Computed values

Within DFT-HSE06, monoclinic KMo3O14P2 in P2_1/m, #11 is found to have a calculated lowest direct bandgap of 2.48 eV.